Calculations on CrPd5As in P4/mmm with r²SCAN yield a hull distance of 0.0 meV per atom, a cohesive energy of the solid of 4.14 eV per atom, an electronic DOS g(E<sub>F</sub>) of 0.53 per eV per atom, a band-structure Sommerfeld coefficient γ<sub>band</sub> of 8.68 mJ/(mol K²) and a crystallographic density D<sub>x</sub> of 10.04 g/cm³.